c-boron arsenide, Ge at the B position, growth conditions giving the lowest defect formation energy; r2SCAN with HSE06 band edges (remark: further charges may be stable); defect formation energy E^f for a mid-gap Fermi level 2.13 eV
(100)-oriented Hf2Ga surface (space group I4/mcm, no. 140), half a layer of Ga termination above Hf; r²SCAN; directionally averaged tensile surface stress 2.6 N/m
Hf4GaO8 (space group F-43m, no. 216); HSE06; electronic DOS in a window of about ±0.4 eV centered on the Fermi energy 0.204 states/eV per atom
GeSiON2 (space group Cm); r²SCAN; stiffness matrix element C46 -1.2 GPa
CaTiS3 (space group Pnma), holes; r2SCAN with spin–orbit coupling (remark: The undoped crystal's own electrons and holes change the coefficient by 10 μV/K or more up to 10¹⁸ per cm³ at 600 K and up to 10¹⁹ at 900 K, and the second set's often at heavier doping and lower temperature too. Those values, of which some even have their sign reversed, hang on the gap, and on giving electrons and holes the same relaxation time. r2SCAN usually makes a gap too narrow. HSE06 gives these bands a gap of 1.00 eV); S (600 K, doping 1e+18 cm⁻³) 364 μV K⁻¹; S (600 K, doping 1e+19 cm⁻³) 330 μV K⁻¹; S (600 K, doping 1e+20 cm⁻³) 177 μV K⁻¹; S (600 K, doping 1e+21 cm⁻³) 89 μV K⁻¹
AgZn2InS4 (space group I-42m, no. 121), In vacancy; HSE06 (remark: further charges may be stable); trap level E_t − E_v (2+/+) 0.35 eV; trap depth E_c − E_t (2+/+) 1.82 eV
GaVO4 (gallium vanadate) (space group C2/m, no. 12); HSE06; volume 11.4 A^3/atom
CdHgS2 (space group P-4m2, no. 115), at 4 gigapascals; r²SCAN (remark: without LO-TO splitting); ω_max(Γ) 303 1/cm
FePd6 (space group C2/m, no. 12); PBEsol+DMFT at 600 K with a fixed double counting, paramagnetic; E_g (DMFT, paramagnetic) 0.0 eV; max. local √⟨m_z²⟩ (DMFT) 3.23 μ_B; DMFT local moment m_loc on long timescales 3.13 μ_B
LiNdTi2O6 (space group Pmc2_1, no. 26); HSE06; formation enthalpy -3.19 eV/atom
chalcopyrite cadmium silicon arsenide (space group I-42d, no. 122); r²SCAN; 50th-percentile optical transition energy 3.805 eV
Sc2Ga3Al (space group Fmmm); r²SCAN; Re ε_r at 633 nm wavelength 2.1; imaginary part of the dielectric constant at a wavelength of 633 nm 22
CuMg14AlO16 (space group Pmmm, no. 47); r²SCAN; conduction-band Fröhlich electron–phonon coupling constant 2.44; electron polaron stabilization energy 162 meV; e⁻ polaron eff. mass 0.62 mₑ; valence-band Fröhlich constant 10.7; effective LO phonon energy ħω_LO 64 meV
MgCdZnSe3 (space group Cm, no. 8); PBEsol; formation enthalpy -0.81 eV/atom
RbBiO2 (space group C2/c, no. 15); r2SCAN shifted to the HSE06 gap; threshold energy for direct absorption of 1 per micrometer 3.74 eV; calculated absorption onset energy minus bandgap 0.68 eV; threshold energy for direct absorption of 10 per micrometer 4.24 eV; linear absorption coefficient (direct transitions, 589 nm) 0.00 per μm; limiting efficiency of a 0.5-micrometre-thick solar cell based on the direct absorption spectrum 1.3 %
(20-1)-oriented KTi5Se8 surface (space group C2/m, no. 12), half a layer of K termination above Se; r²SCAN; electron work function 3.38 eV
TiRhAl2 (space group P-6m2, no. 187); PET-OMAD-S (machine-learned potential); volume 14.9 A^3/atom
Ba3InRuIrO9 (space group P6_3mc, no. 186); r²SCAN; total magnetic moment per atom 0.00 μB per atom
Au8Zn (space group Immm, no. 71); r²SCAN; mean ε2 over 800–2500 nm (interband only, no Drude term) 16
amorphous silicon barium oxide (Si0.81Ba0.19O1.81); r2SCAN+rVV10 (remark: a learned potential made the glass); volumetric mass density 2.976 g/cm³; Young's modulus E 60.081 GPa; mean cationic coordination number ⟨CN⟩ 4.619; average nearest-neighbor bond length 1.986 Å; formation energy -3.051 eV/atom
CaIr2Si (space group I4_1/amd, no. 141); r²SCAN; volume 18.1 A^3/atom
AgScZrS4 (space group Imma, no. 74); r²SCAN; electron effective mass m_e* along the a direction 0.37 mₑ; electron effective mass along [010] 0.39 mₑ; effective mass of electrons along the crystallographic c axis 0.77 mₑ
BaGa2Ge2O8 (space group P2_1/c, no. 14); r²SCAN (remark: without LO-TO splitting); ω_max(Γ) 884 1/cm
Pd6In5Ga (space group Cmmm, no. 65); r²SCAN; Pd 4d orbital occupancy per atom 9.4; DOS-weighted average of E − E_F over occupied Pd 4d states -3.40 eV; In 5s orbital occupancy per atom 1.0; DOS-weighted average of E − E_F over occupied In 5s states -6.83 eV; In 5p orbital occupancy per atom 2.1; DOS-weighted average of E − E_F over occupied In 5p states -3.95 eV